Calculated properties

Q: What does r2SCAN+rVV10 give for H5IO6 [P21/c]?
A: The cell volume is 427.7 Å³ and the number of formula units Z is 4.

Task: estimate the PET-OMAD-S (machine-learned potential) result for Al1 Ga1 Te3 [Pmm2].
Answer: volume of the conventional unit cell 307.2 Å³ and number of formula units Z 2

Task: estimate the PET-OMAD-S (machine-learned potential) result for ordered Sc<sub>0.25</sub>In<sub>0.75</sub>N [Pm-3m].
Answer: cell volume 98.15 Å³ and number of atoms in the cell 8

Q: What does DFT (r2SCAN) give for ScCuGa2 [R-3m]?
A: The cell volume (hexagonal axes, Z = 3) is 202.0 Å³.

Task: estimate the r2SCAN+U result for Fe3 O8 V2 [C2/m].
Answer: volume of the conventional unit cell (26 atoms) 284.2 Å³ and volume per atom 10.93 Å³

Task: estimate the hybrid DFT (HSE06) result for Sr4GeSi3 [Pmm2].
Answer: cell volume V 223.1 Å³ and number of atoms in the cell 8

Q: What does DFT (PBEsol) give for N7 Si2 Ti4 [P-3m1]?
A: The volume of the conventional unit cell (Z = 1) is 128.2 Å³.

Task: estimate the DFT (r2SCAN) result for H3 N3 Sc4 [C2/m].
Answer: unit cell volume 439.2 Å³, number of atoms in the cell 40 and volume per atom 10.98 Å³

Q: What does DFT-LDA give for Pt1 Y2 [Pnma]?
A: The volume of the conventional unit cell (12 atoms) is 282.2 Å³.

Task: estimate the PET-OMat-S (machine-learned potential) result for Mo1 Ti1 V2 [F-43m].
Answer: unit-cell volume 235.5 Å³ and number of atoms in the cell 16

Q: What does DFT (r2SCAN) give for Au2 C1 N1 Nb4 Tl1 [R3m]?
A: The cell volume V (hexagonal axes) is 427.1 Å³ and the number of formula units Z is 3.

Q: What does PET-OMat-S+D3(BJ) (machine-learned potential) give for zinc blende GaAs?
A: The cell volume V is 183.7 Å³, the number of atoms in the cell is 8 and the volume per atom is 22.97 Å³.

Q: What does DFT (PBEsol) give for Sc2GaF9 [P-3m1] (remark: doubtful: two programs disagree under PBEsol)?
A: The unit cell volume is 183.9 Å³ and the number of formula units Z is 1.

Q: What does r2SCAN+rVV10 give for Cl1 O1 Pa1 S1 [R3m]?
A: The cell volume V (hexagonal axes, 12 atoms) is 249.8 Å³.

Task: estimate the PET-OMat-S (machine-learned potential) result for WMo2N3 [P-6m2].
Answer: unit cell volume 121.2 Å³ and number of formula units Z 2

Q: What does DFT (r2SCAN) give for Cu3 Ga5 Ru1 [I-4m2]?
A: The unit cell volume (Z = 2) is 279.1 Å³ and the volume per atom is 15.51 Å³.